Task: estimate the PET-OMAD-S (machine-learned potential) result for PtGeSeTe in P4/mmm.
Answer: unit-cell volume (Z = 1) 82.98 Å³

Q: What does PBE give for V<sub>2</sub>H in C222?
A: The unit-cell volume is 59.47 Å³ and the number of atoms in the cell is 6.